DFT results

monoclinic B$_{2}$Al$_{3}$In$_{3}$Sb$_{4}$As$_{4}$ [C2] by PET-OMat-S (machine-learned potential) => unit cell volume 827.7 Å³, number of atoms in the cell 32